Computed values

Task: estimate the DFT (PBE) result for Li8MnZnSi3 (space group R3c, #161).
Answer: unit cell volume (hexagonal axes) 1136 Å³, number of atoms in the cell 78 and volume per atom 14.56 Å³